Simulation summary

Crystal, Space group, System, Functional, Workfunction [eV]
monoclinic Zr₄Te₃, "C2/m, No. 12", (10-1) surface, r²SCAN+rVV10, 3.63
cubic Y₃La, "Pm-3m, No. 221", (111) surface, GGA-PBE, 3.20
orthorhombic PtTiSi₂, "Pmn2₁, No. 31", "(010) surface, slab thickness = 16.4 Å", GGA-PBEsol, 4.15